Computed values

When LiScGe (P4/nmm) is calculated with the relaxation of a second structure type (r²SCAN), the change in DFT band gap on going to the half-Heusler structure is 0.96 eV and the volume change on transformation to the half-Heusler structure is 15.4 %.